Computed values

formula	space group	theory	result
Bi2TiO5	P4mm, no. 99	optB86b-vdW	volume of the conventional unit cell (Z = 1) 125.7 Å³
Mg2InN	P63/mmc, no. 194	DFT (r2SCAN)	unit cell volume (8 atoms) 135.8 Å³
WTiO4	I41md, no. 109	DFT (PBEsol)	unit cell volume (Z = 4) 259.9 Å³
CaNd8S9F8	I4mm, no. 107	DFT (r2SCAN)	unit cell volume (Z = 2) 976.6 Å³; volume per atom 18.78 Å³
In2GaAlAsSb3	Cm, no. 8	DFT (r2SCAN)	unit-cell volume 484.5 Å³; number of formula units Z 2
Cs2UI6	Fm-3m, no. 225	MS-B86bl	conventional cell volume 2071 Å³; number of atoms in the cell 36
Nb2V4C3P3	C2/c, no. 15	DFT (r2SCAN)	cell volume (48 atoms) 573.1 Å³
CsInSeTe	Pmm2, no. 25	DFT (PBE)	volume of the unit cell 178.0 Å³; number of formula units Z 1
Mg2RuGa	P63/mmc	DFT (PBEsol)	cell volume V (8 atoms) 138.6 Å³
HgPtCl6	C2/m, no. 12	HSE06+D3	unit cell volume 409.9 Å³; number of formula units Z 2
B2 ScAl	Pm-3m, no. 221	DFT (PBEsol)	unit cell volume (Z = 1) 37.38 Å³
Ba2LuSbO6	Fm-3m	DFT (r2SCAN)	unit-cell volume (40 atoms) 585.2 Å³